Computed values

Within r2SCAN, VFe6Pd12 (R-3) is found to have a V atomic magnetic moment μ(V) of -1.92 μ_B and a Fe atomic magnetic moment μ(Fe) of 3.34 μ_B.
tetragonal Ca$_2$Au$_3$ZnGa$_4$ intermetallic (P$\bar{4}$m2) was studied in r2SCAN, where its C$_{11}$ equals 108 GPa, its C$_{12}$ equals 50.7 GPa, its C$_{13}$ equals 77.2 GPa, its C$_{33}$ equals 118 GPa, its C$_{44}$ equals 23.7 GPa and its C$_{66}$ equals 22.5 GPa.